1. monoclinic C16H16S2 (space group P21/c): r²SCAN+rVV10 shifted to the HSE06 gap static refractive index n(0) 1.85, ion-clamped dielectric constant 3.41, refractive index at 589 nm 1.91, long-wavelength birefringence 0.218, double refraction for 589 nm light 0.261, Abbe value 16
2. monoclinic PuSr2RbBr8 (space group P2/m): r²SCAN+rVV10 shifted to the HSE06 gap static refractive index n(0) 1.67, ion-clamped dielectric constant 2.78, refractive index at 589 nm 1.69, long-wavelength birefringence 0.030, double refraction for 589 nm light 0.032, Abbe value 44
3. triclinic C14H12N2O (space group P-1): r²SCAN+rVV10 shifted to the HSE06 gap static refractive index n(0) 1.85, ion-clamped dielectric constant 3.43, refractive index at 589 nm 1.93, long-wavelength birefringence 0.501, double refraction for 589 nm light 0.603, Abbe value 15
4. rhombohedral LuRbPo2 (space group R-3m): r²SCAN shifted to the HSE06 gap+SOC static refractive index n(0) 2.82, ion-clamped dielectric constant 7.95, refractive index at 589 nm 3.87, long-wavelength birefringence 0.258, double refraction for 589 nm light 0.953, direct absorption edge (α = 1 μm⁻¹) 1.52 eV